According to PBEsol, rhombohedral barium titanium oxide (BaTiO3) [R3m, #160] has a lowest q = 0 optical phonon frequency ν_opt (minus sign if imaginary) of 163.3 1/cm, a basal-plane linear expansion coefficient α_⊥ at 300 K of 7.539 ppm/K, a heat capacity at constant pressure (300 K) of 101.95 J/(mol K) and a S_298.15 of 107.50 J/(mol K). As measured, BaTiO3 (P4mm) has a linear thermal expansion coefficient of 15.7 10⁻⁶/K (single crystal, in the basal plane, 277 to 293 K) and a standard entropy of 107.9 J/(mol K) (298 K). As measured, BaTiO3 (tetragonal, P4mm) has a heat capacity of 102 J/(mol K). According to r2SCAN, InAlPAs [Pmm2, #25] has a lowest q = 0 optical phonon frequency ν_opt (minus sign if imaginary) of 85.42 1/cm, a directionally averaged linear coefficient of thermal expansion (CTE) at 300 K of 4.416 ppm/K, a Grüneisen parameter at 300 K of 0.631, a heat capacity at constant pressure (300 K) of 89.28 J/(mol K) and a S_298.15 of 116.40 J/(mol K).